Crystal	Functional	Remark	Result
KAlF4(001) (P4/mbm)/Sb2Te2Se(0001) (R-3m) interface	r²SCAN+rVV10	-	interfacial work of separation 0.15 J/m^2; shortest interfacial contact distance 3.64 angstrom; interfacial dipole energy -0.27 eV
BAs(110) (F-43m)/InGaP2(100) (P-4m2) [zincblende (110)] interface	r²SCAN+rVV10	-	interfacial work of separation 1.68 J/m^2; shortest interfacial contact distance 1.92 angstrom; interfacial dipole energy 0.370 eV
MoTe2(001) (P2_1/m)/MoP(10-11) (P-6m2) interface	r²SCAN+rVV10	-	interfacial work of separation 1.25 J/m^2; shortest interfacial contact distance 2.67 angstrom; ΔΦ (film relative to the substrate) 0.31 eV
Ta(110) (Im-3m)/BaTiO3(11-20) (R3m) interface	r²SCAN+rVV10	this method failed a lab check: work of separation	interfacial work of separation 2.20 J/m^2
PrPt2(111) (Fd-3m)/Cu(111) (Fm-3m) interface, coincidence cell 3	r²SCAN+rVV10	-	interfacial work of separation 2.85 J/m^2; shortest interfacial contact distance 2.43 angstrom; ΔΦ (film relative to the substrate) -0.933 eV
LaCu2(0001) (P6/mmm)/NbN(100) (Fm-3m) interface	r²SCAN+rVV10	-	interfacial work of separation 2.12 J/m^2; shortest interfacial contact distance 2.01 angstrom; ΔΦ (film relative to the substrate) 1.16 eV
PtTe(0001) (R-3m)/TiRu(110) (Pm-3m) interface	r²SCAN+rVV10	-	interfacial work of separation 2.15 J/m^2; shortest interfacial contact distance 2.59 angstrom; ΔΦ (film relative to the substrate) 0.14 eV
Pna21 BeSiN2(010) on F-43m InSb(110)	r²SCAN+rVV10	-	interfacial work of separation 0.685 J/m^2; shortest interfacial contact distance 2.13 angstrom; interfacial dipole energy 0.698 eV